Simulation summary

According to r2SCAN+rVV10, Zn3SnO5 in P63/mmc has a formation energy per atom of -1.57 eV/atom.

According to r2SCAN, NiFe2AlTe2 in P63/mmc has a shear modulus of 19 GPa and a Young's modulus of 48 GPa.

At the r2SCAN level, Mg3CdS4 in P-43m shows an elastic constant C11 of 74.4 GPa, an elastic constant C12 of 52.5 GPa and an elastic constant C44 of 30.0 GPa.

According to r2SCAN, CaRuGe3 in I4mm has an average volume per atom of 19.4 Å³ per atom.

At the r2SCAN+rVV10 level, Tl2CuBr4 in P4/mmm shows a formation energy per atom of -0.69 eV/atom.

According to r2SCAN, CaAg3Al2 in Cmmm has a Ca 3d projected DOS at the Fermi level (states/eV per Ca atom) of 0.42, an Ag 4d projected DOS at the Fermi level (states/eV per Ag atom) of 0.047 and an Al 3p projected DOS at the Fermi level (states/eV per Al atom) of 0.39.

According to r2SCAN, TiNb3In2C2 in P3m1 has a position of the reflectivity dip of 630 nm and a reflectance at the dip minimum of 47 %.

At the HSE06 level, RaBe2As2 in I4/mmm shows an a-axis length of 3.901 Å, a unit-cell parameter c of 13.43 Å, a crystal density of 6.400 g/cm³, an average nearest-neighbour interatomic distance of 2.562 Å and an average distance d_avg from As to the 4 nearest atoms of 2.342 Å.

According to PBEsol, Ga6As5Sb in P3m1 has a min. optical phonon freq. at Γ (imag. as negative) of 33.44 cm-1, an orientation-averaged phonon thermal conductivity at 300 K of 18.73 W/mK, a κ_L perpendicular to c at 300 K of 21.65 W/mK and an average κ_L at 300 K (isotopically pure) of 19.05 W/mK.

At the r2SCAN+rVV10 with HSE06 band edges level, the hexagonal AlTi4N3(0001)/cubic ZrOS(110) contact (remark: this method failed a lab check: a barrier's change between two metals on one substrate) shows a Schottky barrier Φ_n of 0.771 eV and a Schottky barrier Φ_p of 2.71 eV.

At the r2SCAN+rVV10 level, HgC4N2H4Br2 in Imma shows an incompressibility of 17 GPa.

At the r2SCAN level, Sc3TaN4 in Cmmm shows an incompressibility of 248 GPa.

At the r2SCAN level, the (131) RuIr5 surface in Cmmm shows a work function Φ of 5.45 eV.

According to r2SCAN, hafnium sulfate in Pnma has a d_NN(S–O) of 1.43 Å and a d_NN(Hf–O) of 2.05 Å.

At the r2SCAN level, Y3ZnIn2 in P-3m1 shows an incompressibility of 64 GPa.

According to HSE06, MnAl(HPO4)2(OH)·6H2O in P-1 has a calculated bandgap energy of 5.43 eV.

According to r2SCAN+rVV10 with HSE06 band edges, a monoclinic ZnWO4(010)/tetragonal ZnF2(100) stack has a VBM of ZnWO4 relative to ZnF2 of 1.71 eV and a CBM of ZnWO4 relative to ZnF2 of -0.09 eV.

At the r2SCAN level, AgTeO2(NO3) in Pbcn shows a shear modulus of 14.9 GPa, a Young's modulus of 40.9 GPa, a transverse contraction ratio of 0.37, a crystal density of 5.22 g/cm³, a B of 47.9 GPa and a universal anisotropic index of 3.7.

According to r2SCAN+rVV10, Tl2CS3 in C2/c has an electron DOS effective mass of 1.9 m0, a conduction-band effective DOS at 300 K of 6.8e+19 cm⁻³, a CB1–CB2 separation of 0.34 eV, a hole mass of 1.4 m0, a m_dh* of 4.0 m0 and a VB effective density of states at 300 K of 2e+20 cm⁻³.

According to r2SCAN, Mn4AlSnC2 in P-6m2 has a crystal density of 6.53 g/cm³.

At the r2SCAN level, Cu2ZnO2 in P-3m1 (remark: the magnetic order is undecided) shows a magnetic moment per atom of 0.07 Bohr magnetons per atom.

At the r2SCAN+rVV10 level, MgHf2N2Se2 in R-3m shows a crystal density of 8.34 g/cm³, an energy relative to the most stable decomposition products of 29 meV per atom and an atomization energy per atom of 6.10 eV/atom.

According to r2SCAN+rVV10, C5H6F6O2 in P1 has an effective mass of electrons at an angle of 15° to [1−11] of 0.85 m0, an effective electron mass at 17° to the a direction of 0.89 m0 and an effective mass of electrons at an angle of 14° to [011] of 6.1 m0.

According to r2SCAN, Ba3TiO5 in I4/mcm has a d_NN(Ti–O) of 1.81 Å and a d_NN(Ba–O) of 2.65 Å.